Sm₂Pd₂Pb in P4/mbm; r2SCAN (remark: 4f levels left out); states at Fermi level: 0.53 per eV per atom; unenhanced Sommerfeld coefficient: 6.25 mJ/(mol K²); density: 10.25 g/cm³; states at Fermi level with spin-orbit coupling: 0.53 per eV per atom